| compound | space group | method | result |
|---|---|---|---|
| PdPt6Al | P4/mmm | r²SCAN | real relative permittivity (n² − k²) at 633 nm -14; imaginary part of the dielectric function at 633 nm 21 |
| SrPdZn2Si | Imm2 | r²SCAN | bare conduction-electron plasma energy E_p 5.08 eV; lowest bare plasma energy over all polarisations 4.48 eV; first (lowest) plasmon energy 12.99 eV; −ε′/ε″ (633 nm) 0.25; solar absorptivity of the opaque material 39 %; VLT (10 nm film) 27 % |
| Pt2InSe3 | P-3m1 | r²SCAN | bulk modulus B 52 GPa |
| Mn3AsO8 | P6_3mc | r2SCAN+U | volume magnetization μ_0M 0.94 T; degree of spin polarisation at the Fermi energy 100 % |